First-principles data

When tetragonal InCu₂Pt₆ (P4₂/mnm) is calculated with DFT-r2SCAN, the L* (CIELAB colour) is 86, the redness (a*) is 0.00, the CIE b* is 5 and the C* is 5.

When monoclinic AlBiS₃ (P2₁/c) is calculated with r²SCAN+SOC, the Seebeck coefficient at zero doping and T = 900 K is 293 μV/K.

We ran r²SCAN+rVV10 with HSE06 band edges on a Re_Mo center in trigonal ordered MoSe₀.₅S₁.₅ (P3m1) (Wyckoff position 1b at (1/3, 2/3, 0.49), growth conditions that minimize the defect formation energy) (remark: further charges may be stable) and found that its E_form (EF at midgap) is 0.49 eV.

We ran DFT-r2SCAN on orthorhombic Pt₂Mg₅Ba (Immm) and found that its dNN(Mg–Pt) is 2.59 Å and its dNN(Ba–Pt) is 3.48 Å.

We ran r²SCAN+rVV10 on amorphous Nb66Ta13Zn8Te13 oxide (remark: a learned potential made the glass) and found that its volumetric mass density is 4.97 g/cm³.

When tetragonal ordered Ni₃In₀.₅Al₀.₅ (P4/mmm) is calculated with DFT-r2SCAN (remark: metallic, and in good metals electrons carry most of the heat), the Pugh's ratio B/G is 2.23, the longitudinal sound velocity vL is 5.86 km s⁻¹, the S-wave velocity VS is 3.10 km s⁻¹, the average elastic wave velocity vm is 3.47 km s⁻¹, the θD is 453 K and the minimum phonon thermal conductivity is 1.3 W/mK.

When orthorhombic GaBiO₄ (Cmmm) is calculated with DFT-r2SCAN, the bismuth electric field gradient (EFG) asymmetry parameter is 0.99, the magnitude of e²qQ/h at the Bi site is 219 MHz, the position of the highest-frequency peak in the bismuth NQR spectrum is 33.4 MHz, the main component Vzz of the EFG tensor at Ga is 3.69 ×10²¹ V/m² and the gallium electric field gradient (EFG) asymmetry parameter is 0.51.

When monoclinic Ag₃CsS₂ (C2/m) is calculated with DFT-r2SCAN, the total (electronic + ionic) dielectric constant is 13.2.

When monoclinic V₂BaO₆ (C2/m) is calculated with r²SCAN+SOC, the valence-band spin splitting is 0.00 meV, the spin-splitting parameter α of the valence band is 0.00 eV Å, the CB spin splitting is 0.00 meV and the CB spin-splitting coefficient α is 0.00 eV Å.

When a V_Al center in rhombohedral ordered In₀.₅Al₀.₅As (R3m) is calculated with r²SCAN+rVV10 with HSE06 band edges (remark: further charges may be stable), the FWHM at room temperature of the luminescence from hole capture by a centre of charge -1 is 0.23 eV.

When monoclinic Pa₃Rb₂CsS₈ (Cm) is calculated with r²SCAN+rVV10, the mean net atomic charge of Cs from Bader analysis is 0.82 e, the mean net atomic charge of Rb from Bader analysis is 0.83 e, the mean net atomic charge of Pa from Bader analysis is 2.29 e and the mean net atomic charge of S from Bader analysis is -1.17 e.

We ran r²SCAN+rVV10 on trigonal Bi₃Te₂Se (P-3m1) and found that its Bi 6s orbital occupancy per atom is 1.9, its Bi 6s-band center vs. EF (occupied states) is -11.21 eV, its Bi 6p orbital occupancy per atom is 2.7, its Te 5s orbital occupancy per atom is 1.9, its Te 5s-band center vs. EF (occupied states) is -11.50 eV and its Te 5p orbital occupancy per atom is 4.4.

We ran DFT-HSE06 on tetragonal CoCrSrP₂ (I-4m2) and found that its calculated band gap is 0.00 eV.

When tetragonal TaCuAg₂Te₄ (P-42m) is calculated with rev-vdW-DF2 (remark: doubtful), the me* is 0.94 mₑ.

When La3Zn3Ga2 (Cmcm) is calculated with DFT-r2SCAN, the ε′(633 nm) is 0.15 and the ε2 at 633 nm is 25.

When hexagonal Cd₅La (P6/mmm) is calculated with optB88-vdW, the average DOS within approximately ±0.2 eV of the Fermi level is 0.466 states/eV per atom.